CsBa2Cr2F11 (cesium barium chromium fluoride) (I4/mmm, #139)
functional: r²SCAN+U
total magnetic moment per formula unit: 0.00 μB

CaFe4As3 (Pnma)
functional: r2SCAN
total magnetic moment per formula unit: 0.00 μB

K2OsI5Br (I4mm, #107)
functional: RPBE
remark: another spin order may be lower
total magnetic moment per formula unit: 2.00 μB

KBeCl2F (Pnma, #62)
functional: r2SCAN
total magnetic moment per formula unit: 0.00 μB

RbLaSe2 (rubidium lanthanum selenide) (R-3m, #166)
functional: HSEsol
total magnetic moment per formula unit: 0.00 μB

Y2FeO4 (yttrium iron oxide) (I4/mmm, #139)
functional: WC
remark: another spin order may be lower
total magnetic moment per formula unit: 2.87 μB

Cs3LiGe4 (cesium lithium germanide) (Pnma, #62)
functional: r2SCAN
total magnetic moment per formula unit: 0.00 μB

CuIrF6 (copper iridium fluoride) (P-1, #2)
functional: r2SCAN
total magnetic moment per formula unit: 2.0 μB